Computed values

compound; symmetry; method; result
FeIrSi₂Y₂; P-4m2; DFT-r2SCAN; "mean Y Bader volume 16.8 Å3; mean Fe Bader volume 13.2 Å3; mean Ir Bader volume 22.5 Å3; mean Si Bader volume 20.5 Å3"
AlAu₈Mg₂; Immm; DFT-r2SCAN; "mean Mg Bader volume 5.5 Å3; mean Au Bader volume 22.0 Å3; mean Al Bader volume 5.8 Å3"
AgCaGe₂Ni; I-4m2; DFT-r2SCAN; "mean Ca Bader volume 13.9 Å3; mean Ni Bader volume 16.0 Å3; mean Ag Bader volume 19.8 Å3; mean Ge Bader volume 21.0 Å3"
CoMn₅Ti₆; Immm; DFT-r2SCAN; "mean Ti Bader volume 10.2 Å3; mean Mn Bader volume 16.6 Å3; mean Co Bader volume 17.3 Å3"